Computed values

- C5H3BrOS (#14): r2SCAN+rVV10 heat of formation -0.06 eV atom⁻¹
- SrLaAuTe3 (#62): r2SCAN+rVV10 Sr-site Vzz -1.99 ×10²¹ V/m², Sr quadrupolar asymmetry parameter ηQ 0.65, magnitude of the Sr quadrupole coupling constant 14.6 MHz, highest NQR transition frequency for Sr 2.35 MHz, La quadrupolar asymmetry parameter ηQ 1
- In2Se2S (#12), H interstitial defect (H(i)): DD-RSH-CAM (remark: The perfect crystal gains by a distortion that a defect or a carrier set off in another calculation, so it is probably unstable at 0 K, and these numbers are for the undistorted form) (-/+) thermodynamic transition level above the valence band edge 2.10 eV, (-/+) thermodynamic transition level below the conduction band edge 0.26 eV
- Ti3Ga on amorphous HfSiO4: r2SCAN meta-GGA (remark: a learned potential made the glass) work function Φ of the detached electrode 3.62 eV, unrelaxed work of separation 1.75 J/m2